Calculated properties

[PBEsol+DMFT] Nb4 W1 (P1̄): largest lasting moment of a d shell in the paramagnet = 0.083 μB, largest instantaneous moment of a d shell = 1.732 μB, mass enhancement of the quasiparticles = 1.092
[PBEsol+DMFT] Mn1 Rh6 Ti5 (P2/m), neutral Rh-site vacancy (12-fold site), supercell size: 24 atoms: largest lasting moment of a d shell in the paramagnet = 3.773 μB, largest instantaneous moment of a d shell = 3.893 μB
[PBEsol+DMFT] Ni1 Pd3 Sb6 Sn2 (R3̄): largest lasting moment of a d shell in the paramagnet = 0.018 μB, largest instantaneous moment of a d shell = 0.994 μB, mass enhancement of the quasiparticles = 1.018
[PBEsol+DMFT] Al1 Co1 Mo3 Nb3 (R3), substitutional Au on the Co site, 1 of 4 replaced: largest lasting moment of a d shell in the paramagnet = 0.594 μB, largest instantaneous moment of a d shell = 1.779 μB
[PBEsol+DMFT] A15 V3Au (Pm-3n), As substituting for Au, 1 in 8: largest lasting moment of a d shell in the paramagnet = 0.555 μB, largest instantaneous moment of a d shell = 1.990 μB
[PBEsol+DMFT] Mn (Pm-3n): largest lasting moment of a d shell in the paramagnet = 0.603 μB, largest instantaneous moment of a d shell = 2.091 μB, mass enhancement of the quasiparticles = 1.740
[PBEsol+DMFT] O4 Ti1 V1 (Pnc2): largest lasting moment of a d shell in the paramagnet = 0.929 μB, largest instantaneous moment of a d shell = 1.535 μB
[PBEsol+DMFT] Au1 C1 Nb2 (P6₃/mmc), (112̄0) in-plane biaxial strain of +3%, no out-of-plane cell relaxation: largest lasting moment of a d shell in the paramagnet = 0.084 μB, largest instantaneous moment of a d shell = 1.701 μB, mass enhancement of the quasiparticles = 1.082
[PBEsol+DMFT] Ni1 Pd2 (I4/mmm), uniaxial strain ∥ [001]: +2%: largest lasting moment of a d shell in the paramagnet = 0.733 μB, largest instantaneous moment of a d shell = 1.063 μB
[PBEsol+DMFT] Co3Sn2Pd2Ni (P-4m2): largest lasting moment of a d shell in the paramagnet = 1.290 μB, largest instantaneous moment of a d shell = 1.728 μB, mass enhancement of the quasiparticles = 3.664
[PBEsol+DMFT] Co3 Ga1 (Immm): largest lasting moment of a d shell in the paramagnet = 0.975 μB, largest instantaneous moment of a d shell = 1.627 μB, mass enhancement of the quasiparticles = 2.914
[PBEsol+DMFT] Ni2 Sc2 Zn1 (Immm), under 4 GPa: largest lasting moment of a d shell in the paramagnet = 0.000 μB, largest instantaneous moment of a d shell = 0.985 μB, mass enhancement of the quasiparticles = 1.074
[PBEsol+DMFT] Cu4 Mg1 Nb1 (F4̄3m), constrained to the MgHfCu₄ lattice: largest lasting moment of a d shell in the paramagnet = 0.734 μB, largest instantaneous moment of a d shell = 2.012 μB, mass enhancement of the quasiparticles = 1.350
[PBEsol+DMFT] Fe1 Nb17 S18 (R3m): largest lasting moment of a d shell in the paramagnet = 0.486 μB, largest instantaneous moment of a d shell = 1.801 μB
[PBEsol+DMFT] Ag2 Al4 Co1 Ni1 (P4mm): largest lasting moment of a d shell in the paramagnet = 0.321 μB, largest instantaneous moment of a d shell = 1.339 μB, mass enhancement of the quasiparticles = 1.435
[PBEsol+DMFT] (101) Fe2 Mn1 Ni3 surface (P4/mmm), 4.8 Å thick layer: largest lasting moment of a d shell in the paramagnet = 3.609 μB, largest instantaneous moment of a d shell = 3.743 μB
[PBEsol+DMFT] MgNi3S4 (P-43m): largest lasting moment of a d shell in the paramagnet = 0.202 μB, largest instantaneous moment of a d shell = 1.108 μB, mass enhancement of the quasiparticles = 1.503